{"compound": "Sc2InGaO6", "space_group": "R3", "method": "AM05", "calculated band gap [eV]": 3.23}
{"compound": "Li2BiNpTe4", "space_group": "P2/m", "method": "r2SCAN+rVV10", "calculated band gap [eV]": 1.01}
{"compound": "ordered ZnSiSb0.5As1.5", "space_group": "C2", "method": "HSE06", "calculated band gap [eV]": 1.38}
{"compound": "PbY2O4", "space_group": "Fd-3m", "method": "r2SCAN", "calculated band gap [eV]": 3.46}
{"compound": "AsTe", "space_group": "P-3m1", "method": "HSE06", "calculated band gap [eV]": 0.00}
{"compound": "defect chalcopyrite zinc gallium telluride", "method": "r2SCAN+rVV10", "calculated band gap [eV]": 1.38, "observed": "band gap = 1.35 eV (defect chalcopyrite, 298 K, structure assignment uncertain)"}
{"compound": "P2OS2", "space_group": "C2/m", "method": "GW (G0W0 from PBEsol)", "calculated band gap [eV]": 1.90}
{"compound": "NiAu7Zn4", "space_group": "P-1", "method": "r2SCAN", "calculated band gap [eV]": 0.00}
{"compound": "Cs4Pm3YS8", "space_group": "R-3m", "method": "HSE06", "remark": "4f levels left out", "calculated band gap [eV]": 3.00}
{"compound": "YGaO2Se", "space_group": "P4mm", "method": "HSE06", "calculated band gap [eV]": 2.10}
{"compound": "Ca2ZrS4", "space_group": "Pbam", "method": "HSE06", "calculated band gap [eV]": 2.16}
{"compound": "SrPd2Pb2", "space_group": "P4/nmm", "system": "cell parameters taken from SrPd2Sn2", "method": "r2SCAN", "calculated band gap [eV]": 0.00}